{"formula": "PtLi₃", "sg": "Pmmm", "xc": "DFT (PBEsol)", "density of states within about 0.2 eV of the Fermi energy [states/eV per atom]": 0.322, "mean carrier speed at the Fermi energy [10⁵ m/s]": 6.564, "direction-averaged Drude plasma frequency [eV]": 5.321, "ρ × λ (directional average) [10⁻¹⁶ Ω m²]": 12.67}
{"formula": "Y₂Ir₃Cu", "sg": "R3̄m", "xc": "DFT (r2SCAN)", "avg. Bader charge (Y) [e]": 1.68, "avg. Bader charge (Ir) [e]": -1.10, "avg. Bader charge (Cu) [e]": -0.06}